First-principles data

At the r2SCAN meta-GGA level, Li4P2O7 in P-1 shows a shear modulus G of 32 GPa and an E-modulus of 82 GPa.
According to r2SCAN+rVV10, Y2Ca2Sb2O in I4/mmm has a shear modulus G of 41 GPa and an E-modulus of 103 GPa.